Rb₅H₄Cl (space group P4/m) was studied in r2SCAN+rVV10, where its total magnetic moment equals 0.00 μB per formula unit.
CeNb₂Sb₄ (space group Pbcm) was studied in r2SCAN+rVV10, where its total magnetic moment equals 0.00 μB per formula unit.
2H-strontium cobaltite was studied in r2SCAN+U (remark: the magnetic order is undecided), where its total magnetic moment equals 1.0 μB per formula unit.
Hf₂FeCoAl₈ (space group I4/mmm) was studied in r2SCAN (remark: another spin order may be lower), where its total magnetic moment equals 1.12 μB per formula unit.
Li₃BaF₅ (space group R3m) was studied in r2SCAN, where its total magnetic moment equals 0.00 μB per formula unit.
BaMn2In2 (space group I4/mmm) was studied in HSE06, where its total magnetic moment equals 0.00 μB per formula unit.
Within r2SCAN+rVV10, SrTh₃As₄ (space group Pmmm) is found to have a total magnetic moment of 0.00 μB per formula unit.
Within r2SCAN+rVV10, WReTe₂ (space group P-4m2) (remark: the magnetic order is undecided) is found to have a total magnetic moment of 0.39 μB per formula unit.
Within r2SCAN, TiRhGa (space group P6₃/mmc) is found to have a total magnetic moment of 0.00 μB per formula unit.
MnVO₃ (space group R3c) was studied in PBEsol (remark: other calculations of this phase find no net moment), where its total magnetic moment equals 5.95 μB per formula unit.
Within r2SCAN+rVV10, AgSb₃ (space group R-3m) is found to have a total magnetic moment of 0.00 μB per formula unit.
Within r2SCAN, L12 CrPd3 (space group Pm-3m) (remark: not the ground state) is found to have a total magnetic moment of 3.20 μB per formula unit.
Within r2SCAN+rVV10, Hf₂CN (space group R-3m) is found to have a total magnetic moment of 0.00 μB per formula unit.
Within r2SCAN, Co₆Ga₂Al (space group C2/m) (remark: another spin order may be lower) is found to have a total magnetic moment of 9.54 μB per formula unit.
Within r2SCAN, MgCo₄Ge₆ (space group I-42m) is found to have a total magnetic moment of 0.00 μB per formula unit.
Within r2SCAN, InTa₂WSe₆ (space group P-6) is found to have a total magnetic moment of 0.00 μB per formula unit.
Within r2SCAN, LaGa2 (space group P6/mmm) is found to have a total magnetic moment of 0.00 μB per formula unit.
dititanium nitride (space group P-3m1) was studied in r2SCAN (remark: the magnetic order is undecided), where its total magnetic moment equals 0.4 μB per formula unit.
CaFeGe (space group P4/nmm) was studied in r2SCAN+rVV10, where its total magnetic moment equals 0.00 μB per formula unit.
Within PBEsol, U2BiN2 (space group I4/mmm) is found to have a total magnetic moment of 3.01 μB per formula unit.
Ba2LaPuO6 (space group P21/c) was studied in r2SCAN+U, where its total magnetic moment equals 0.00 μB per formula unit.
Within r2SCAN+rVV10, Li₂SiAs₂ (space group I-42d) is found to have a total magnetic moment of 0.00 μB per formula unit.
Within r2SCAN, Sc₂Co₃Ge₅ (space group Cmc2₁) is found to have a total magnetic moment of 0.00 μB per formula unit.
Within PBEsol, CdMnSe₂ (space group R-3m) is found to have a total magnetic moment of 0.00 μB per formula unit.